When tetragonal Zr$_{2}$Zn (I4/mmm) is calculated with OFR2, the mean atomic volume is 19.9 A^3/atom.

We ran r2SCAN on CoPt (I41/amd) and found that its PDOS(E$_{F}$) of cobalt 3d orbitals per eV per atom of Co is 0.85 and its PDOS(E$_{F}$) of platinum 5d orbitals per eV per atom of Pt is 0.36.